First-principles data

Q: What does r2SCAN+U+rVV10 give for VMn2Cl6 [C2/m]?
A: The conventional cell volume (Z = 2) is 403.7 Å³.

Q: What does PBEsol give for FeCoPt [Imm2]?
A: The volume of the conventional unit cell is 74.56 Å³ and the number of formula units Z is 2.

Task: estimate the PBE result for CsCl-type ZrRu.
Answer: cell volume (2 atoms) 34.96 Å³ and volume per atom 17.48 Å³

Task: estimate the PBEsol result for Y4RuCu3 [P4/mmm].
Answer: volume of the conventional unit cell 158.4 Å³ and number of atoms in the cell 8